{"compound": "BaAl4Se7", "space_group": "Pc", "system": "on the r2SCAN+rVV10 structure", "method": "HISS", "theoretical band gap [eV]": 3.7}
{"compound": "C12H18Cd2Cl4N6S2", "space_group": "No. 2", "method": "HSE06+D3", "theoretical band gap [eV]": 4.3}
{"compound": "Rb2SrOsO6", "space_group": "No. 225", "method": "DFT-PBEsol", "remark": "doubtful: two programs disagree under PBEsol", "theoretical band gap [eV]": 1.1}
{"compound": "Ni5HfO4(BO3)2", "space_group": "Pnma", "method": "hybrid DFT (HSE06)", "theoretical band gap [eV]": 4.5}